Calculated properties

Cs4PbSn3Cl12 (space group Im-3m, #229)
functional: HSE06 hybrid DFT
theoretical electronic band gap: 1.48 eV

Ta2NiSe5 (space group Cmcm, #63)
functional: r²SCAN+rVV10
monolayer thickness excluding van der Waals radii: 4.32 Å
relaxation strain of the exfoliated layer: 0.0 %
bulk interlayer spacing: 6.47 Å
closest interlayer contact distance: 3.73 Å

SrMgPd2Zn (space group I-4m2, #119)
functional: DFT-LDA
remark: doubtful: it includes the strain energy of another functional's geometry
ΔHf: -0.54 eV atom⁻¹

cubic SnTe
functional: OFR2
ΔHf: -0.28 eV atom⁻¹
expt.: formation enthalpy = -15.04 kcal/mol

PtSn(10-11)/BaHI(001) contact
functional: r²SCAN+rVV10 with HSE06 band edges
remark: this method failed a lab check: a barrier's change between two metals on one substrate
electron Schottky barrier: 1.68 eV
hole Schottky barrier: 1.81 eV

LaRuIrB2 (space group I-4m2, #119)
functional: r2SCAN meta-GGA
DOS(EF): 0.21 per eV per atom

CaCN2(11-20)/Ba2Bi2O5(100) junction
functional: r²SCAN+rVV10 with HSE06 band edges
ΔEv (film relative to the substrate): 0.17 eV
ΔEc (film relative to the substrate): 2.29 eV

MgB7 (space group Imma, #74)
functional: DFT (PBEsol)
magnetic moment per atom: 0.00 μB per atom